Calculated properties

Y8Pd2Zn (C2/m) by r2SCAN meta-GGA => Weiss temperature 26 K
AgAlSi2AsP3 (P1), carriers: holes by PBEsol, with the gap widened to HSE06's => optical dielectric constant ε_∞ with the gap opened to match HSE06 10.7, total (electronic + ionic) dielectric constant with the gap shifted to that of HSE06 12.7
GaF3 (R-3c), (11-20) surface, ending in 2 F over F, from the bulk band edges by r2SCAN meta-GGA => conduction band minimum below the vacuum level 6.1 eV
Sr2Au3Ge5 (Ibam) by r2SCAN meta-GGA => mean energy for a set of vacant lattice sites 0.42 eV
FeTa2S6 (Cm) by r2SCAN+rVV10 and r2SCAN => average LO phonon energy 28 meV
MnRu6Si5 (Cmmm) by r2SCAN meta-GGA => Drude plasma frequency 3.28 eV, RMS Fermi velocity 4.69 ×10⁵ m/s, figure of merit ρ_0λ 23.3 ×10⁻¹⁶ Ω m², minimum plasma frequency 2.62 eV, maximum plasma energy ħω_p 4.17 eV, ρλ product along the best axis 13.5 ×10⁻¹⁶ Ω m²
V6MnSi (Pm-3) by r2SCAN meta-GGA => magnetic moment per atom 0.0 Bohr magnetons per atom
(11-20)-oriented Au3Ag surface (P-6m2), 7.1 Å thick film by DFT-LDA (remark: doubtful) => average DOS within approximately ±0.2 eV of the Fermi level 0.394 states/eV per atom
VNi (I41/amd), (116) surface by r2SCAN meta-GGA => E_vac − E_F 4.0 eV
ordered Hg0.5Zn0.5S (Pmn2_1), S-on-Hg antisite by r2SCAN with HSE06 band edges (remark: further charges may be stable) => PL band width W(300 K) for electron capture by the +1 state 0.39 eV
SrMgIrZn (R3m) by r2SCAN meta-GGA => electric field gradient V_zz at Sr -6.95 ×10²¹ V/m², electric field gradient asymmetry η at the strontium nucleus 0.00, abs(C_Q) for Sr 51.3 MHz, Sr NQR frequency ν_NQR (highest line) 8.54 MHz, electric field gradient V_zz at Mg 2.42 ×10²¹ V/m², electric field gradient asymmetry η at the magnesium nucleus 0.00
Sr6MgFe2WO14 (P4/n) by r2SCAN meta-GGA (remark: the magnetic order is undecided) => magnetic moment per atom 0.3 Bohr magnetons per atom
Sc6MnAs2, (10-10) film, roughly 12 angstroms thick, using the ordered phase's crystallographic axes, outermost scandium atoms replaced by hafnium by HSE03 => theoretical bandgap 0.0 eV
MnRuAl3 (P4mm) by r2SCAN meta-GGA => shear modulus μ 101 GPa, modulus of elasticity in tension 246 GPa
Ba12P6N (R-3) by r2SCAN+rVV10 => electron count per formula unit in the interstitial region 0.21
BaZr4(PO4)6 (R-3) by r2SCAN meta-GGA => Froehlich coupling parameter of the electron polaron 11.0, hole Fröhlich coupling constant 16.5, average LO phonon energy 59 meV
HfTa5Mn4 (P4/mmm) by r2SCAN meta-GGA => density of states at the Fermi energy including spin-orbit interaction 0.49 per eV per atom, SOC-corrected cohesive energy 5.72 eV per atom
SrCoF6 (R-3m) by r2SCAN meta-GGA => wavenumber of the lowest-lying optical phonon at the Brillouin zone centre (negative if imaginary) -48.40 cm^-1
TaVRu (I4mm) by r2SCAN meta-GGA => N_5d(E_F) of Ta in states/(eV·Ta atom) 0.45, N_3d(E_F) of V in states/(eV·V atom) 0.99, N_4d(E_F) of Ru in states/(eV·Ru atom) 0.32
Hf4Ni2AsP (Pm) by r2SCAN meta-GGA => color coordinate L* 71, a* 3, b* (CIELAB color) 3, colour coordinate C* (CIELAB) 4
Ta2NbB4 (Immm) by r2SCAN meta-GGA => shortest B–B bond length 1.81 angstrom, NN Ta–B separation 2.36 angstrom, NN Nb–B separation 2.45 angstrom
aurous iodide (P4_2/ncm) by r2SCAN+rVV10 shifted to the HSE06 gap => ordinary index n_o at 589 nm (E ⊥ c) 2.82, refractive index for 589 nm light polarised parallel to the c-axis 2.87
Pt3Zn (Cmmm) by r2SCAN meta-GGA => R at λ = 450 nm 59 %, R at λ = 550 nm 64 %, R at λ = 633 nm 69 %, R at λ = 650 nm 70 %
BaCaCuAg (Amm2) by PET-OMAD-S (machine-learned potential) => wavenumber of the lowest-lying optical phonon at the Brillouin zone centre (negative if imaginary) 78.47 cm^-1
MgFeRhO4 (P4_122) by r2SCAN+U => root mean square atomic displacement (O, ∥ c, 298 K) 0.072 angstrom, root-mean-square displacement of oxygen perpendicular to the c axis at 298 K 0.073 angstrom
Rh5Ir4Zn (P4/mmm) by r2SCAN meta-GGA => density of states at the Fermi energy including spin-orbit interaction 1.02 per eV per atom, SOC-corrected cohesive energy 5.42 eV per atom
Ti2PdAuAl2 (P-6m2) by r2SCAN meta-GGA => imaginary part of the dielectric constant due to interband transitions at 3 eV 9.8, imaginary part of the dielectric constant due to interband transitions at 5 eV 12
AgSiP (R3m) by r2SCAN meta-GGA => static dielectric constant κ 12
monoclinic SiAs (C2/m) by r2SCAN+rVV10 => in-plane effective electron mass m*_e,∥ 0.34 mₑ, electron effective mass m_n* (density of states) 0.85 mₑ, effective density of states at the conduction band edge at room temperature 2e+19 cm⁻³, ΔE to next CB 0.01 eV, hole effective mass m_p* 0.67 mₑ, effective mass of holes within the layers 0.96 mₑ
TiNb3V8 (P3m1) by r2SCAN meta-GGA => energy below which phonons contribute half of the electrical resistivity at 77 K 18 meV
LiInRh4O8 (F-43m) by r2SCAN meta-GGA => vibrational free energy F_vib at T = 50 K 72 meV atom⁻¹, vibrational free energy F_vib at T = 100 K 71 meV atom⁻¹, vibrational free energy F_vib at T = 200 K 64 meV atom⁻¹, vibrational free energy F_vib at T = 298 K 50 meV atom⁻¹, vibrational free energy F_vib at T = 600 K -26 meV atom⁻¹, vibrational free energy F_vib at T = 1000 K -182 meV atom⁻¹
(100)-oriented ZrCuSiAs-type LaZnAsO surface, LaZnAsO-terminated, with LaZnAsO beneath by r2SCAN meta-GGA => directionally averaged tensile surface stress 0.3 N/m